Within r2SCAN with HSE06 band edges, Si(111) with a Nb3Sb overlayer (remark: this method failed its lab check) is found to have a Schottky barrier height for electrons of 0.33 eV and a Schottky barrier height for holes of 0.79 eV.
Within r2SCAN+rVV10 with HSE06 band edges, the Td-WTe2–ML GaS interface (remark: this method failed a lab check: a barrier's change between two contacts, against spectra) is found to have a Schottky barrier height for electrons of 1.172 eV and a Schottky barrier height for holes of 2.102 eV.
Ni3Sn4(100) on a ZnSiN2(120) substrate was studied in r2SCAN+rVV10 with HSE06 band edges (remark: this method failed a lab check: a barrier's change between two metals on one substrate), where its Schottky barrier height for electrons equals 2.58 eV and its Schottky barrier height for holes equals 2.30 eV.
GaN(10-10) with a TaRu overlayer was studied in r2SCAN with HSE06 band edges (remark: this method failed its lab check), where its Schottky barrier height for electrons equals 0.60 eV and its Schottky barrier height for holes equals 2.55 eV.
Within r2SCAN with hybrid band edges, the Ti0.7Ba0.3O1.46N0.16/GaN heterojunction (remark: a learned potential made the glass; this method failed a lab check: barrier for electrons) is found to have a CBM of the insulator relative to the semiconductor of 1.176 eV.
Within r2SCAN+rVV10 with HSE06 band edges, Ni3Sn4(100) on a RbLuO2(10-11) substrate (remark: this method failed a lab check: a barrier's change between two metals on one substrate) is found to have a Schottky barrier height for electrons of 1.79 eV and a Schottky barrier height for holes of 3.38 eV.
Within r2SCAN+rVV10 with HSE06 band edges, a film of CuPd(110) on CaF2(111) is found to have a Schottky barrier height for electrons of 4.20 eV.
N_(Ge,Si) at the C49-TiSi2(010)/Si0.5Ge0.5(001) interface (incorporated dose: 1.62x10^14 at/cm2) was studied in r2SCAN meta-GGA (remark: another sort of site lies lower; an idealized interface; this method failed its lab check), where its Schottky barrier height for electrons equals 0.37 eV and its p-type SBH equals 0.22 eV.